Within r2SCAN, MgPdP (space group P-62m) is found to have a nearest neighbours (Pd–P) of 2.48 Å and a nearest neighbours (Mg–P) of 2.71 Å.

CoAs2O6 (space group P-31m) was studied in r²SCAN+U, where its nearest neighbours (As–O) equals 1.83 Å and its nearest neighbours (Co–O) equals 2.14 Å.

Within r2SCAN, Hf2ZrCu4Si4 (space group Immm) is found to have a nearest neighbours (Cu–Si) of 2.33 Å, a nearest neighbours (Zr–Si) of 2.77 Å and a nearest neighbours (Hf–Si) of 2.81 Å.

Within r2SCAN, CuAu6Al3 (space group P21/m) is found to have a nearest neighbours (Au–Al) of 2.54 Å and a nearest neighbours (Cu–Au) of 2.60 Å.

V6PdSi (space group Pm-3) was studied in r2SCAN, where its nearest neighbours (V–V) equals 2.32 Å, its nearest neighbours (V–Si) equals 2.64 Å and its nearest neighbours (V–Pd) equals 2.66 Å.

WMoC (space group P21/c) was studied in r2SCAN, where its nearest neighbours (W–C) equals 2.09 Å and its nearest neighbours (Mo–C) equals 2.11 Å.

Within r2SCAN, Ca5CuO6 (space group C2/m) is found to have a nearest neighbours (Cu–O) of 2.06 Å and a nearest neighbours (Ca–O) of 2.30 Å.

Within r²SCAN+rVV10, RbNa2ScI6 (space group R3) is found to have a nearest neighbours (Sc–I) of 2.90 Å, a nearest neighbours (Na–I) of 3.11 Å and a nearest neighbours (Rb–I) of 3.49 Å.